CaV3O4 (Pmma), (001) surface, on: cation; r2SCAN+U (remark: with the H2O split); adsorption energy of H2O on a metal or metalloid ion -0.69 eV; adsorption energy of CO on a metal or metalloid ion less that of H2O -0.59 eV
V2Ga4O9 (P-3c1), (0001) surface; r2SCAN+U (remark: with the H2O split); adsorption energy of H2O on a metal or metalloid ion -1.46 eV; adsorption energy of CO on a metal or metalloid ion less that of H2O 1.01 eV
Mn3Ca2O8 (C2/m), (31-1) surface; r2SCAN+U (remark: with the H2O split); adsorption energy of H2O on a metal or metalloid ion -1.34 eV; adsorption energy of H2O on a metal or metalloid ion less that of NH3 -0.10 eV